First-principles data

Rh$_{2}$Co$_{3}$Ni in C2/m, no. 12 by PBEsol+DMFT → theoretical bandgap energy 0.00 eV
NaSr$_{5}$GeSe$_{5}$ in Cm, no. 8 by r2SCAN meta-GGA → theoretical bandgap energy 1.75 eV
HfGe$_{2}$O$_{6}$ in C2/c, no. 15 by HSE06 hybrid DFT → theoretical bandgap energy 5.90 eV
TaMo$_{2}$N$_{3}$ in R32, no. 155 by HSE06 hybrid DFT → theoretical bandgap energy 0.00 eV
HfZrPdS6 in P1, -2% biaxial strain in the (010) plane by HSE06+D3 → theoretical bandgap energy 1.33 eV
double perovskite Sr$_{2}$CaIrO$_{6}$ by HSE06 hybrid DFT → theoretical bandgap energy 1.81 eV
BaTm2Te4 in Pnma by HSE06 hybrid DFT (remark: 4f levels left out) → theoretical bandgap energy 1.34 eV
nickel digermanide in I4/mcm, no. 140 by HSE06 hybrid DFT → theoretical bandgap energy 0.00 eV